| crystal | space group | theory | result | lab value |
|---|---|---|---|---|
| ZnSO₄·H₂O | C2/c | r²SCAN | vibrational entropy (50 K) 9.9 J/(mol K); vibrational entropy (100 K) 36.9 J/(mol K); vibrational entropy (200 K) 90.9 J/(mol K); vibrational entropy (298 K) 135.9 J/(mol K); vibrational entropy (600 K) 242.1 J/(mol K); vibrational entropy (1000 K) 337.5 J/(mol K) | standard entropy = 34.9 cal/(mol K) for ZnSO4(H2O)1 (298 K) |
| Rb3Cu2CoCl9 | P-3m1 | r²SCAN+U | states at Fermi level 0.16 per eV per atom; unenhanced Sommerfeld coefficient 5.5 mJ/(mol K²); density 3.62 g/cm³ | - |
| Ag₃AuIn₂ | Cmmm | r²SCAN | energy above hull 82 meV/atom; cohesive energy 2.88 eV/atom; states at Fermi level 0.30 per eV per atom; unenhanced Sommerfeld coefficient 4.20 mJ/(mol K²); density 10.93 g/cm³; formation energy with spin-orbit coupling -0.075 eV/atom | - |
| Ni₃Si | Fm3̄m | r²SCAN | energy above hull 82 meV/atom; cohesive energy 5.01 eV/atom; states at Fermi level 0.63 per eV per atom; unenhanced Sommerfeld coefficient 5.96 mJ/(mol K²); density 8.09 g/cm³ | Ni3Si (Cu3Au type, Pm-3m): density = 7.905 g/cm³ |
| Pd₃AuSn₂Sb₆ | R3̄ | r²SCAN | energy above hull 45 meV/atom; cohesive energy 3.37 eV/atom; states at Fermi level 0.53 per eV per atom; unenhanced Sommerfeld coefficient 14.9 mJ/(mol K²); density 8.65 g/cm³; formation energy with spin-orbit coupling -0.244 eV/atom | - |
| CuFeP2O7 | P1 | r²SCAN+U | isochoric heat capacity (50 K) 34 J/(mol K); isochoric heat capacity (100 K) 80 J/(mol K); isochoric heat capacity (200 K) 145 J/(mol K); isochoric heat capacity (298 K) 184 J/(mol K); isochoric heat capacity (600 K) 239 J/(mol K); isochoric heat capacity (1000 K) 260 J/(mol K) | - |
| PdSe₆Br₂ | P1̄ | r²SCAN+rVV10 | vibrational entropy (50 K) 70.2 J/(mol K); vibrational entropy (100 K) 161.1 J/(mol K); vibrational entropy (200 K) 289.8 J/(mol K); vibrational entropy (298 K) 373.5 J/(mol K); vibrational entropy (600 K) 526.5 J/(mol K); vibrational entropy (1000 K) 639.9 J/(mol K) | - |
| HfPtCuIn | F4̄3m | GGA-PBEsol | lowest optical phonon at the zone centre (negative if imaginary) 98.17 cm⁻¹; mean linear thermal expansion coefficient at 300 K 12.03 10⁻⁶/K; mean Grüneisen parameter at 300 K 2.460; heat capacity at constant pressure at 300 K 100.64 J/(mol K); entropy at 298.15 K 173.56 J/(mol K) | - |
| ErCo₃B₂ | P6/mmm | r²SCAN | energy above hull 13 meV/atom; states at Fermi level 0.34 per eV per atom; unenhanced Sommerfeld coefficient 4.80 mJ/(mol K²); density 9.59 g/cm³; net moment without 4f moments 0.27 μB per formula unit | - |
| HfFePt2 | I4/mmm | r²SCAN | energy above hull 52 meV/atom; cohesive energy 6.43 eV/atom; states at Fermi level 0.44 per eV per atom; unenhanced Sommerfeld coefficient 4.16 mJ/(mol K²); density 16.59 g/cm³; formation energy with spin-orbit coupling -0.820 eV/atom | - |
| Sr₃CaRu₄P₄ | I4mm | PBEsol+DMFT | electronic heat capacity coefficient γ 18.59 mJ/(mol K²) | - |
| AgInGeSe₄ | I4̄ | r²SCAN+rVV10 | isochoric heat capacity (50 K) 71.4 J/(mol K); isochoric heat capacity (100 K) 123.2 J/(mol K); isochoric heat capacity (200 K) 157.5 J/(mol K); isochoric heat capacity (298 K) 166.6 J/(mol K); isochoric heat capacity (600 K) 172.2 J/(mol K); isochoric heat capacity (1000 K) 173.6 J/(mol K) | - |
| C₄H₃KN₂O₄ | C2/c | r²SCAN+rVV10 | isochoric heat capacity (50 K) 46 J/(mol K); isochoric heat capacity (100 K) 88 J/(mol K); isochoric heat capacity (200 K) 136 J/(mol K); isochoric heat capacity (298 K) 172 J/(mol K); isochoric heat capacity (600 K) 249 J/(mol K); isochoric heat capacity (1000 K) 295 J/(mol K) | - |
| Sc₃NiCu₂ | Cmmm | PBEsol+DMFT | electronic heat capacity coefficient γ 9.588 mJ/(mol K²) | - |
| Ca₃AuIn₃Si₂ | P6̄2m | r²SCAN | energy above hull 61 meV/atom; cohesive energy 3.51 eV/atom; states at Fermi level 0.15 per eV per atom; unenhanced Sommerfeld coefficient 3.24 mJ/(mol K²); density 5.75 g/cm³; formation energy with spin-orbit coupling -0.603 eV/atom | - |
| RbNbO₃ | P4mm | r²SCAN | isochoric heat capacity (50 K) 25.5 J/(mol K); isochoric heat capacity (100 K) 52.5 J/(mol K); isochoric heat capacity (200 K) 84.0 J/(mol K); isochoric heat capacity (298 K) 100.0 J/(mol K); isochoric heat capacity (600 K) 116.5 J/(mol K); isochoric heat capacity (1000 K) 121.5 J/(mol K) | - |
| La₄AgIn₃ | P4/mmm | r²SCAN | energy above hull 21 meV/atom; cohesive energy 3.77 eV/atom; states at Fermi level 0.71 per eV per atom; unenhanced Sommerfeld coefficient 13.44 mJ/(mol K²); density 6.96 g/cm³ | - |
| Ba₂RuN₃ | Cmce | r²SCAN | energy above hull 72 meV/atom; cohesive energy 4.65 eV/atom; states at Fermi level 0.45 per eV per atom; unenhanced Sommerfeld coefficient 6.30 mJ/(mol K²); density 6.10 g/cm³ | - |
| Co₂Cu₃In₅ | P3m1 | PBEsol+DMFT | electronic heat capacity coefficient γ 36.57 mJ/(mol K²) | - |
| Sc₅Cu₂Bi | I4/mcm | r²SCAN | energy above hull 17 meV/atom; cohesive energy 4.15 eV/atom; states at Fermi level 1.04 per eV per atom; unenhanced Sommerfeld coefficient 19.68 mJ/(mol K²); density 5.53 g/cm³; formation energy with spin-orbit coupling -0.363 eV/atom | - |
| Ta₂Ti₃Ir | R3̄m | PBEsol+DMFT | electronic heat capacity coefficient γ 16.530 mJ/(mol K²) | - |
| Ba₈In₂Sn | C2/m | r²SCAN | energy above hull 23 meV/atom; cohesive energy 2.66 eV/atom; states at Fermi level 0.36 per eV per atom; unenhanced Sommerfeld coefficient 9.3 mJ/(mol K²); density 4.65 g/cm³; formation energy with spin-orbit coupling -0.444 eV/atom | - |
| EuMgCd | P6̄2m | r²SCAN | energy above hull 6 meV/atom; cohesive energy 1.93 eV/atom; states at Fermi level 0.89 per eV per atom; unenhanced Sommerfeld coefficient 6.27 mJ/(mol K²); density 5.67 g/cm³ | - |
| CaBeSiO₄ | I4̄ | a learned potential, quasi-harmonic to first order, at constant pressure, without any electrons' part, on a structure that the potential relaxed and DFT didn't | heat capacity at constant pressure at 300 K by a learned potential 111.3 J/(mol K) | - |